DFT results

| crystal | symmetry | functional | remark | result |
|---|---|---|---|---|
| wurtzite CuI | - | PBE+D2 | - | volume of the unit cell 105.1 Å³; number of formula units Z 2 |
| As2 Ra2 Zn1 | Ibam, no. 72 | r2SCAN+rVV10 | - | conventional cell volume 647.0 Å³; number of atoms in the cell 20 |
| In1 S1 Zr2 | R3m, no. 160 | r2SCAN+rVV10 | - | volume of the conventional unit cell (hexagonal axes) 247.8 Å³; number of formula units Z 3; volume per atom 20.65 Å³ |
| O6 Sn1 Ti1 Zn2 | R3, no. 146 | MACE-MPA-0 (machine-learned potential) | - | cell volume (hexagonal axes) 341.4 Å³; number of atoms in the cell 30; volume per atom 11.38 Å³ |
| Mo1 W6 | R-3, no. 148 | DFT (r2SCAN) | - | cell volume V (hexagonal axes) 333.3 Å³; number of formula units Z 3 |
| Cu1 O3 Pb2 | Immm, no. 71 | DFT-PBE | - | conventional cell volume (Z = 2) 186.9 Å³ |
| Cs2 Li1 O4 V1 | Cmc2$_1$, no. 36 | PET-OMAD-S+D3(BJ) (machine-learned potential) | - | cell volume (32 atoms) 560.8 Å³; volume per atom 17.52 Å³ |
| Ca8 Cd1 O10 Zn1 | R-3m, no. 166 | DFT-PBE | - | unit-cell volume (hexagonal axes, 60 atoms) 819.3 Å³ |
| Al2B2Sb3P | P-6m2 | r2SCAN+D3(BJ) | doubtful: it relaxed to a cell whose proportions differ from the given one's by over 8% | unit cell volume (Z = 1) 174.4 Å³ |
| CaSnI4 | C2/m | DFT (LDA) | - | conventional cell volume 450.2 Å³; number of formula units Z 2; volume per atom 37.51 Å³ |
| anatase HfO2 | I41/amd | MACE-MPA-0+D3(BJ) (machine-learned potential) | - | conventional cell volume (Z = 4) 168.6 Å³ |
| marcasite RuP$_2$ | - | hybrid DFT (HSE06) | - | unit cell volume (6 atoms) 85.50 Å³ |